DFT results

DFT-PBEsol run on Li3Ga (Fm-3m) finished: unit cell volume = 249.0 Å³, number of atoms in the cell = 16
r²SCAN+rVV10 run on BiIBr4 (C2/c) finished: unit cell volume = 932.9 Å³, number of formula units Z = 4